Computed values

tetragonal intermetallic Hf4Ru3Ir [I4/mmm] / DFT (r2SCAN) / net magnetic moment μ: 0.04 μ_B/atom